Calculated properties

At the LDA level, ordered GeSSe0.5Te0.5 (P3m1) shows an enthalpy of formation of -0.2 eV atom⁻¹.